Simulation summary

## Sc2(CN2)3 (R-3c, rhombohedral), native N interstitial, chemical potential limit: equilibrium with host decomposition phases
r2SCAN with HSE06 band edges results
formation energy at the VBM for charge state +1: 0.99 eV
formation energy at the VBM for charge state 0: 4.10 eV
formation energy at the VBM for charge state -1: 5.99 eV
formation energy at the VBM for charge state -2: 9.53 eV
formation energy at the VBM for charge state -3: 12.16 eV

## CsLa3Te4 (P63/mmc, hexagonal)
r2SCAN+rVV10, for the best-conducting or the mean polarisation results
E_pl of the lowest plasmon mode (best-conducting or average polarization): 1.28 eV

## ordered PbHf0.5Ti0.5O3 (Imm2, orthorhombic)
MACE-MPA-0 (machine-learned potential) results
E_f: -2.51 eV per atom

## Cu2SiSe3 (Cc, monoclinic), native Si interstitial
r2SCAN with HSE06 band edges results
remark: further charges may be stable
no-phonon line energy for electron trapping by the defect in charge state +2: 0.83 eV
lattice reorganization energy λ (e⁻ capture, initial q = +2): 0.27 eV
average vibrational quantum for electron capture by a centre of charge +2: 24 meV
lower bound to the Huang-Rhys S factor for electron capture at a centre in charge state +2: 11.3
classical barrier for nonradiative electron capture in the +2 charge state: 0.30 eV
emission maximum assuming radiative electron capture by a center of charge +2: 0.56 eV